Th₃TlN (Pm-3m) by DFT-r2SCAN => volume of the unit cell (5 atoms) 125.6 Å³